We ran r²SCAN+rVV10 on hexagonal Si3N4(11-20)/tetragonal ZnSnAs2(101) and found that its work of separation is 2.07 J/m², its shortest distance across is 1.88 Å and its interface dipole is 0.58 eV. We ran DFT (PBEsol) on cubic InSnSb (F-43m, no. 216) and found that its formation energy is 0.17 eV/atom.